Calculated properties

orthorhombic intermetallic Fe2NiIr3 [Cmmm, orthorhombic]
functional: r2SCAN meta-GGA
density of states at the Fermi level with spin-orbit coupling: 0.57 per eV per atom
atomization energy per atom with SOC: 5.59 eV atom⁻¹

orthorhombic GeRhTe4 [Cmc2_1, orthorhombic]
functional: r2SCAN+rVV10
density of states at the Fermi level with spin-orbit coupling: 0.30 per eV per atom

orthorhombic Sc6SiTe2 [Pnma, orthorhombic]
functional: r2SCAN meta-GGA
density of states at the Fermi level with spin-orbit coupling: 0.58 per eV per atom

Ag2AlGeTe4 [Pmn21]
functional: r2SCAN+rVV10
density of states at the Fermi level with spin-orbit coupling: 0.22 per eV per atom

orthorhombic intermetallic La2Au5Zn5 [Pmmm, orthorhombic]
functional: r2SCAN meta-GGA
density of states at the Fermi level with spin-orbit coupling: 0.56 per eV per atom

monoclinic intermetallic W5Mo [C2/m, monoclinic]
functional: r2SCAN meta-GGA
density of states at the Fermi level with spin-orbit coupling: 0.36 per eV per atom

IrAuSn4 [P4/mmm]
functional: r2SCAN meta-GGA
density of states at the Fermi level with spin-orbit coupling: 0.37 per eV per atom

monoclinic GeSc4SeTe2 [P2/m, monoclinic]
functional: r2SCAN meta-GGA
density of states at the Fermi level with spin-orbit coupling: 0.44 per eV per atom

rhombohedral CaHfAs2 (calcium hafnium arsenide) [R-3m, rhombohedral]
functional: r2SCAN meta-GGA
density of states at the Fermi level with spin-orbit coupling: 0.11 per eV per atom

trigonal LaY2Te3 (lanthanum yttrium telluride) [P-3m1, trigonal]
functional: r2SCAN+rVV10
density of states at the Fermi level with spin-orbit coupling: 0.58 per eV per atom

Sr2MgNi4Sn3 [P-4m2]
functional: r2SCAN meta-GGA
density of states at the Fermi level with spin-orbit coupling: 0.65 per eV per atom

orthorhombic intermetallic LaPt3Ga5 [Pnma, orthorhombic]
functional: r2SCAN meta-GGA
density of states at the Fermi level with spin-orbit coupling: 0.34 per eV per atom

rhombohedral Ba2NiPt6Si (barium nickel platinum silicide) [R-3m, rhombohedral]
functional: r2SCAN meta-GGA
density of states at the Fermi level with spin-orbit coupling: 0.38 per eV per atom

hexagonal TiTaB4 (titanium tantalum boride) [P6/mmm, hexagonal]
functional: r2SCAN meta-GGA
density of states at the Fermi level with spin-orbit coupling: 0.23 per eV per atom
atomization energy per atom with SOC: 7.08 eV atom⁻¹

orthorhombic K2BaHgSb2 (potassium barium mercury antimonide) [Pmc2_1, orthorhombic]
functional: r2SCAN+rVV10
density of states at the Fermi level with spin-orbit coupling: 0.008 per eV per atom

Ag2Au3Ga2 [C2/m]
functional: r2SCAN meta-GGA
density of states at the Fermi level with spin-orbit coupling: 0.27 per eV per atom